First-principles data

I41/a CaMoO4(001) grown on R-3m Sb2Te3(0001) was studied in r²SCAN+rVV10, where its work of separation equals 0.278 J/m², its shortest distance across equals 3.20 Å and its interface dipole equals 0.233 eV.
Within r²SCAN+rVV10, Si24.7Al10.4Ca3.5O47.3N14.1 glass (remark: a learned potential made the glass) is found to have an electronic dielectric constant of 2.77 and a static dielectric constant of 7.01.
InTeS (space group P21/c, no. 14) was studied in r²SCAN + spin-orbit coupling (remark: The undoped crystal's own electrons and holes change the coefficient by 10 μV/K or more up to 10¹⁹ per cm³ at 300 K, up to 10²⁰ at 600 K and up to 10²⁰ at 900 K, and the second set's often at heavier doping and lower temperature too. Those values hang on the gap, and on giving electrons and holes the same relaxation time. r2SCAN usually makes a gap too narrow. HSE06 gives these bands a gap of 0.46 eV), where its undoped Seebeck coefficient (best conducting, 300 K) equals 346 μV/K, its undoped Seebeck coefficient (best conducting, 600 K) equals 264 μV/K, its undoped Seebeck coefficient (best conducting, 900 K) equals 220 μV/K, its undoped Seebeck coefficient (second, 300 K) equals -102 μV/K, its undoped Seebeck coefficient (second, 600 K) equals -49 μV/K and its undoped Seebeck coefficient (second, 900 K) equals -41 μV/K.
Co4PtAl3 (space group P4mm, no. 99) was studied in r²SCAN, where its density of states within about 0.2 eV of the Fermi level equals 0.517 states/eV per atom, its spin polarisation near the Fermi level equals -40.49 % and its largest spin moment on one atom equals 2.063 μB.
NbOF3 (space group P42/mnm, no. 136) was studied in r²SCAN+rVV10, where its mean electron effective mass equals 1.10 electron masses.
Within HSE06, Y3O4Br (space group Cmcm) is found to have an electronic permittivity of 3.62, a refractive index of 1.90, a birefringence of 0.018, a reflectance below the gap of 0.097 and an electronic polarisability of 15.4 Å³ per formula unit.
F-43m BeTe(111)B grown on I222 Ag2BaSnSe4(010) was studied in r²SCAN+rVV10, where its work of separation equals 0.553 J/m², its shortest distance across equals 2.12 Å and its interface dipole equals 0.454 eV.
Within r²SCAN+rVV10, Ag3HfTe4 (space group P-43m, no. 215) is found to have a unscreened plasma energy of free electrons of 2.21 eV, a lowest plasmon of 13.08 eV, a sunlight absorbed by an opaque piece of 75 %, a daylight through a 10 nm film of 84 % and a mean interband ε2 from 800 to 2500 nm of 3.9.